Calculations on Mo2O5 (space group I-4) with r²SCAN+U yield an average Bader charge of Mo of 2.66 e and an average Bader charge of O of -1.07 e.

Calculations on Ca3Pd2Au2Ge4 (space group Immm) with r²SCAN yield an average Bader charge of Ca of 1.46 e, an average Bader charge of Pd of -0.62 e, an average Bader charge of Au of -1.12 e and an average Bader charge of Ge of -0.22 e.

With r²SCAN, we obtain for TiIr3B4 (space group P63/m) an average Bader charge of Ti of 1.65 e, an average Bader charge of Ir of -0.68 e and an average Bader charge of B of 0.10 e.

With r²SCAN, we obtain for Zr4C2SbP (space group P-6m2) an average Bader charge of Zr of 1.74 e, an average Bader charge of C of -2.17 e, an average Bader charge of Sb of -1.06 e and an average Bader charge of P of -1.58 e.

With r²SCAN+rVV10, we obtain for NdAl3Br12 (space group P3121) an average Bader charge of Nd of 2.04 e, an average Bader charge of Al of 2.36 e and an average Bader charge of Br of -0.76 e.

Calculations on CuAlTeSe (space group I212121) with r²SCAN yield an average Bader charge of Cu of 0.32 e, an average Bader charge of Al of 2.10 e, an average Bader charge of Te of -1.12 e and an average Bader charge of Se of -1.30 e.

Calculations on Zr3PdPt2ZnGa2 (space group Amm2) with r²SCAN yield an average Bader charge of Zr of 1.74 e, an average Bader charge of Pd of -1.20 e, an average Bader charge of Pt of -1.96 e, an average Bader charge of Zn of -0.09 e and an average Bader charge of Ga of -0.01 e.

Calculations on CuS2Cl (space group P21/c) with r²SCAN+rVV10 yield an average Bader charge of Cu of 0.68 e, an average Bader charge of S of -0.03 e and an average Bader charge of Cl of -0.62 e.

With r²SCAN, we obtain for Ni2Rh3Ir2 (space group P-1) an average Bader charge of Ni of 0.24 e, an average Bader charge of Rh of -0.02 e and an average Bader charge of Ir of -0.21 e.

Calculations on SrCe5P6 (space group C2/m) with r²SCAN+rVV10 yield an average Bader charge of Sr of 1.42 e, an average Bader charge of Ce of 1.71 e and an average Bader charge of P of -1.66 e.

With r²SCAN+rVV10, we obtain for C10H8N2O4Zn (space group P-1) an average Bader charge of N of -0.74 e, an average Bader charge of H of 0.10 e, an average Bader charge of Zn of 1.42 e, an average Bader charge of C of 0.33 e and an average Bader charge of O of -1.00 e.

With r²SCAN+U, we obtain for LaBi4Fe5O15 (space group P1) an average Bader charge of La of 2.18 e, an average Bader charge of Bi of 1.95 e, an average Bader charge of Fe of 1.89 e and an average Bader charge of O of -1.29 e.

With r²SCAN, we obtain for Y2Pd4InSn (space group P-3m1) an average Bader charge of Y of 1.78 e, an average Bader charge of Pd of -1.00 e, an average Bader charge of In of 0.29 e and an average Bader charge of Sn of 0.13 e.

Calculations on LaRu2AsN (space group Cmcm) with r²SCAN yield an average Bader charge of La of 1.65 e, an average Bader charge of Ru of 0.04 e, an average Bader charge of As of -0.43 e and an average Bader charge of N of -1.30 e.

Calculations on Sc8CoAl2 (space group Immm) with r²SCAN yield an average Bader charge of Sc of 1.08 e, an average Bader charge of Co of -3.34 e and an average Bader charge of Al of -2.66 e.

Calculations on Mg3CuSn (space group Pmma) with r²SCAN yield an average Bader charge of Mg of 1.44 e, an average Bader charge of Cu of -2.54 e and an average Bader charge of Sn of -1.77 e.

Calculations on Ca2MgGa2 (space group C2/m) with r²SCAN yield an average Bader charge of Ca of 1.33 e, an average Bader charge of Mg of 1.27 e and an average Bader charge of Ga of -1.97 e.

Calculations on CsSmCdSe3 (space group Cmcm) with r²SCAN+rVV10 yield an average Bader charge of Cs of 0.81 e, an average Bader charge of Sm of 1.88 e, an average Bader charge of Cd of 0.65 e and an average Bader charge of Se of -1.11 e.

Calculations on HgNp(PO4)2 (space group C2/m) with r²SCAN+U yield an average Bader charge of Hg of 1.19 e, an average Bader charge of Np of 2.74 e, an average Bader charge of P of 3.89 e and an average Bader charge of O of -1.46 e.

Calculations on CaNi4Zn (space group P-6m2) with r²SCAN yield an average Bader charge of Ca of 1.37 e, an average Bader charge of Ni of -0.34 e and an average Bader charge of Zn of 0.01 e.

With r²SCAN, we obtain for Pd5Pt (space group Cmmm) an average Bader charge of Pd of 0.04 e and an average Bader charge of Pt of -0.21 e.

With r²SCAN+rVV10, we obtain for In3BiTe (space group P21/m) an average Bader charge of In of 0.38 e, an average Bader charge of Bi of -0.39 e and an average Bader charge of Te of -0.75 e.

Calculations on V3SiC (space group Cmcm) with r²SCAN yield an average Bader charge of V of 1.04 e, an average Bader charge of Si of -1.32 e and an average Bader charge of C of -1.81 e.

Calculations on V5Cr4Ga (space group P4/mmm) with r²SCAN yield an average Bader charge of V of 0.50 e, an average Bader charge of Cr of -0.42 e and an average Bader charge of Ga of -0.81 e.